Calculated properties

Calculations on CuAu-ordered GaAlAs2 (P-4m2) with HSE06 yield a minimum vertical separation between the two highest valence bands near the VBM (HSE06) of 0.02 eV.